Computed values

| Crystal | Symmetry | Functional | Result |
|---|---|---|---|
| Sr2AgZn3 | Fmmm | DFT-r2SCAN | electric field gradient Vzz at Ag 9.47 ×10²¹ V/m²; asymmetry parameter of the electric field gradient at Ag 0.05 |
| rhombohedral Mn2(SO4)3 | #148 | r2SCAN+U | electric field gradient Vzz at S 3.06 ×10²¹ V/m²; asymmetry parameter of the electric field gradient at S 0.91; absolute value of eQV_zz/h at the sulfur nucleus 5.13 MHz; highest S NQR frequency 2.90 MHz |
| Ba2MgIn2As4 | C2/m | r2SCAN+rVV10 | electric field gradient Vzz at Ba -2.62 ×10²¹ V/m²; asymmetry parameter of the electric field gradient at Ba 0.37; absolute value of eQV_zz/h at the barium nucleus 14.9 MHz; highest Ba NQR frequency 7.64 MHz; electric field gradient Vzz at Mg 2.90 ×10²¹ V/m²; asymmetry parameter of the electric field gradient at Mg 0.07 |
| trigonal rubidium sodium manganese chloride RbNaMnCl6 | #149 | r2SCAN+U+rVV10 | electric field gradient Vzz at Cl 20.7 ×10²¹ V/m²; asymmetry parameter of the electric field gradient at Cl 0.10; absolute value of eQV_zz/h at the chlorine nucleus 40.9 MHz; highest Cl NQR frequency 20.5 MHz |
| hexagonal TiPo | #194 | DFT-r2SCAN | electric field gradient Vzz at Ti -1.72 ×10²¹ V/m²; asymmetry parameter of the electric field gradient at Ti 0.35; absolute value of eQV_zz/h at the titanium nucleus 10.3 MHz; highest Ti NQR frequency 2.18 MHz; electric field gradient Vzz at Po 2.87 ×10²¹ V/m²; asymmetry parameter of the electric field gradient at Po 0.41 |
| monoclinic CsAc(CO3)2 | #15 | DFT-r2SCAN | electric field gradient Vzz at C 2.93 ×10²¹ V/m²; asymmetry parameter of the electric field gradient at C 0.19 |
| orthorhombic K2TiTeSe2 | #63 | r2SCAN+rVV10 | electric field gradient Vzz at K 1.42 ×10²¹ V/m²; asymmetry parameter of the electric field gradient at K 0.81; absolute value of eQV_zz/h at the potassium nucleus 2.06 MHz; highest K NQR frequency 1.14 MHz; electric field gradient Vzz at Ti 2.34 ×10²¹ V/m²; asymmetry parameter of the electric field gradient at Ti 0.72 |
| Mg8Ag2In | C2/m | DFT-r2SCAN | electric field gradient Vzz at Ag 4.63 ×10²¹ V/m²; asymmetry parameter of the electric field gradient at Ag 0.98; electric field gradient Vzz at In 5.24 ×10²¹ V/m²; asymmetry parameter of the electric field gradient at In 0.08; absolute value of eQV_zz/h at the indium nucleus 97.9 MHz; highest In NQR frequency 16.3 MHz |
| orthorhombic Sc-Ga compound ScGa | #65 | DFT-r2SCAN | electric field gradient Vzz at Sc -0.49 ×10²¹ V/m²; asymmetry parameter of the electric field gradient at Sc 0.19; absolute value of eQV_zz/h at the scandium nucleus 2.60 MHz; highest Sc NQR frequency 0.554 MHz; electric field gradient Vzz at Ga -5.74 ×10²¹ V/m²; asymmetry parameter of the electric field gradient at Ga 0.79 |
| monoclinic calcium silver plutonium oxide Ca2AgPuO6 | #12 | r2SCAN+U | electric field gradient Vzz at Ag 12.3 ×10²¹ V/m²; asymmetry parameter of the electric field gradient at Ag 0.22; electric field gradient Vzz at Ca -2.27 ×10²¹ V/m²; asymmetry parameter of the electric field gradient at Ca 0.52; absolute value of eQV_zz/h at the calcium nucleus 2.24 MHz; highest Ca NQR frequency 0.466 MHz |
| Zr2FePt3Si4 | P-4m2 | DFT-r2SCAN | electric field gradient Vzz at Zr 4.57 ×10²¹ V/m²; asymmetry parameter of the electric field gradient at Zr 0.24; absolute value of eQV_zz/h at the zirconium nucleus 19.4 MHz; highest Zr NQR frequency 5.77 MHz; electric field gradient Vzz at Fe -11.4 ×10²¹ V/m²; asymmetry parameter of the electric field gradient at Fe 0.05 |
| tetragonal HgCd(SCN)4 | #82 | DFT-r2SCAN | electric field gradient Vzz at Cd 4.77 ×10²¹ V/m²; asymmetry parameter of the electric field gradient at Cd 0.00; asymmetry parameter of the electric field gradient at C 0.03; electric field gradient Vzz at N -2.99 ×10²¹ V/m²; asymmetry parameter of the electric field gradient at N 0.63 |
| monoclinic K2CN2 | #12 | DFT-r2SCAN | electric field gradient Vzz at N 1.10 ×10²¹ V/m²; asymmetry parameter of the electric field gradient at N 0.57; absolute value of eQV_zz/h at the nitrogen nucleus 0.544 MHz; highest N NQR frequency 0.486 MHz |
| orthorhombic Rb7O2I3 | #65 | r2SCAN+rVV10 | electric field gradient Vzz at O -1.01 ×10²¹ V/m²; asymmetry parameter of the electric field gradient at O 0.18; absolute value of eQV_zz/h at the oxygen nucleus 0.628 MHz; highest O NQR frequency 0.187 MHz |
| SrSnSe2F | P4/nmm | DFT-r2SCAN | electric field gradient Vzz at Sr 1.61 ×10²¹ V/m²; asymmetry parameter of the electric field gradient at Sr 0.00; absolute value of eQV_zz/h at the strontium nucleus 11.9 MHz; highest Sr NQR frequency 1.98 MHz; electric field gradient Vzz at Sn -15.0 ×10²¹ V/m²; asymmetry parameter of the electric field gradient at Sn 0.00 |
| CsRbRuO4 | P21/m | DFT-r2SCAN | electric field gradient Vzz at Cs 2.47 ×10²¹ V/m²; asymmetry parameter of the electric field gradient at Cs 0.52; absolute value of eQV_zz/h at the cesium nucleus 0.205 MHz; highest Cs NQR frequency 0.043 MHz; electric field gradient Vzz at Rb -4.80 ×10²¹ V/m²; asymmetry parameter of the electric field gradient at Rb 0.46 |